| Formula | Symmetry | Theory | Remark | Result |
|---|---|---|---|---|
| tetragonal MgPb2F6 | #136 | HSE06 | - | unit cell volume (Z = 2) 304.7 Å³ |
| Ba3MgNb2O9 | P-3m1 | r2SCAN | - | conventional cell volume (Z = 1) 205.8 Å³ |
| Cs6AuCuO2 | P-6m2 | PBEsol | - | volume of the unit cell 360.8 Å³; number of formula units Z 1 |
| rhombohedral In3Na4I13 | #160 | PBE | - | unit cell volume (hexagonal axes, Z = 3) 4919 Å³ |
| tetragonal AgTlSe | #129 | r²SCAN+SOC | - | unit cell volume (6 atoms) 154.4 Å³ |
| hexagonal Ni6BSi2 | #189 | PBEsol | - | unit-cell volume 89.68 Å³; number of atoms in the cell 9 |
| La4Mg3Ga | R-3m | HSEsol | - | conventional cell volume (hexagonal axes, Z = 3) 699.2 Å³ |
| trigonal Ag2Li | #164 | PBEsol | - | cell volume (Z = 1) 47.90 Å³; volume per atom 15.97 Å³ |
| K2NiF4-type barium orthostannate | - | rigid-ion Morse (force field) | - | unit cell volume (14 atoms) 229.1 Å³ |
| hexagonal SnAuLi | #194 | MACE-MPA-0 (machine-learned potential) | - | volume of the unit cell 117.8 Å³; number of atoms in the cell 6; volume per atom 19.63 Å³ |
| anatase-type stannic oxide | - | PBE | - | cell volume (Z = 4) 170.7 Å³ |
| trigonal LaH2I | #164 | r²SCAN+rVV10 | - | unit cell volume (Z = 2) 166.2 Å³ |
| half-Heusler BiCoHf | #216 | N12 | - | cell volume 227.1 Å³; number of atoms in the cell 12 |
| cubic tungsten | #229 | r2SCAN | - | unit-cell volume 31.82 Å³; number of atoms in the cell 2 |
| ZnTe | F-43m | PET-OMat-S (machine-learned potential) | - | unit cell volume 236.3 Å³; number of formula units Z 4 |
| tetragonal PtPdFe6 | #123 | MACE-MPA-0 (machine-learned potential) | - | volume of the conventional unit cell 104.3 Å³; number of formula units Z 1 |
| orthorhombic CrZrP | #62 | PBE | - | volume of the conventional unit cell (Z = 4) 179.9 Å³ |
| orthorhombic ReNdLi2N4 | #31 | r2SCAN | - | volume of the unit cell 203.2 Å³; number of atoms in the cell 16 |
| monoclinic CoMnC2 | #6 | MS-B86bl | - | conventional cell volume 33.20 Å³; number of formula units Z 1; volume per atom 8.299 Å³ |
| trigonal Sn2CuAu | #164 | PET-OMat-S (machine-learned potential) | - | unit cell volume (Z = 1) 86.46 Å³ |
| Co2Ni | P-3m1 | PET-OMat-S (machine-learned potential) | - | cell volume (Z = 1) 32.40 Å³ |
| monoclinic Ga9W | #8 | r2SCAN | - | unit cell volume 2723 Å³; number of atoms in the cell 140 |
| YAuPb | P63/mmc | SevenNet-0 (machine-learned potential) | doubtful: it relaxed to a cell whose proportions differ from the given one's by over 8% | cell volume 145.2 Å³; number of atoms in the cell 6 |
| tetragonal Zn3TiZr2 | #123 | PBEsol | - | unit cell volume (6 atoms) 101.0 Å³; volume per atom 16.84 Å³ |
| monoclinic Pt4B3 | #15 | r2SCAN | - | cell volume (Z = 4) 352.8 Å³ |
| rhombohedral PbSr4O6 | #167 | r2SCAN | - | unit-cell volume (hexagonal axes) 1059 Å³; number of formula units Z 6 |
| orthorhombic copper(II) selenate | #63 | PBE | - | unit cell volume (24 atoms) 305.7 Å³; volume per atom 12.74 Å³ |
| trigonal Cu2Rh3Sb | #164 | r2SCAN | - | conventional cell volume 84.00 Å³; number of formula units Z 1; volume per atom 14.00 Å³ |
| monoclinic Al9Co3Y2 | #15 | r2SCAN | - | volume of the conventional unit cell (56 atoms) 869.7 Å³ |
| monoclinic Au3CsSe2 | #12 | GAM | - | unit cell volume (12 atoms) 439.9 Å³ |
| tetragonal AgPd5Ni3 | #107 | r2SCAN | - | conventional cell volume 250.6 Å³; number of formula units Z 2; volume per atom 13.92 Å³ |
| rhombohedral Al5P3BiSb | #160 | PBEsol | - | unit cell volume (hexagonal axes) 720.3 Å³; number of formula units Z 3 |